First-principles data

the YOBr/GeI₂ vdW heterojunction was studied in HSE06 with r²SCAN's spin-orbit shift, where its calculated lower sheet's gap equals 2.66 eV and its calculated upper sheet's gap equals 5.89 eV. the BiITe/In2Se3-oct vdW heterojunction was studied in HSE06 with r²SCAN's spin-orbit shift, where its calculated lower sheet's gap equals 1.50 eV. the ZrS₂/WSi₂N₄ vdW heterojunction was studied in HSE06 with r²SCAN's spin-orbit shift (remark: unreliable, as it has next to no gap), where its calculated lower sheet's gap equals 2.73 eV and its calculated upper sheet's gap equals 1.98 eV. Within HSE06 with r²SCAN's spin-orbit shift, the Mg(OH)₂/InSe vdW heterojunction is found to have a calculated lower sheet's gap of 2.39 eV and a calculated upper sheet's gap of 4.69 eV. Within HSE06 with r²SCAN's spin-orbit shift, the Ca(OH)₂/HgI₂ vdW heterojunction is found to have a calculated lower sheet's gap of 2.56 eV and a calculated upper sheet's gap of 5.13 eV. Within HSE06 with r²SCAN's spin-orbit shift, MoSTe on InSe is found to have a calculated lower sheet's gap of 2.39 eV and a calculated upper sheet's gap of 1.49 eV. Within HSE06 with r²SCAN's spin-orbit shift, the HfSe₂/WTeS vdW heterojunction is found to have a calculated lower sheet's gap of 1.649 eV and a calculated upper sheet's gap of 1.132 eV. CF on SbI3 was studied in HSE06 with r²SCAN's spin-orbit shift, where its calculated lower sheet's gap equals 2.42 eV and its calculated upper sheet's gap equals 4.91 eV. SiH on InSe was studied in HSE06 with r²SCAN's spin-orbit shift, where its calculated lower sheet's gap equals 2.39 eV and its calculated upper sheet's gap equals 2.91 eV. the SiH/HfNCl vdW heterojunction was studied in HSE06 with r²SCAN's spin-orbit shift, where its calculated lower sheet's gap equals 3.37 eV and its calculated upper sheet's gap equals 2.91 eV. Within HSE06 with r²SCAN's spin-orbit shift, the HfSeS/MoTeSe vdW heterojunction is found to have a calculated lower sheet's gap of 1.592 eV and a calculated upper sheet's gap of 1.411 eV. Within HSE06 with r²SCAN's spin-orbit shift, the CH/SnSe vdW heterojunction is found to have a calculated lower sheet's gap of 1.51 eV and a calculated upper sheet's gap of 4.32 eV. the ZrSe₃/GaS vdW heterojunction was studied in HSE06 with r²SCAN's spin-orbit shift, where its calculated lower sheet's gap equals 3.30 eV and its calculated upper sheet's gap equals 1.22 eV.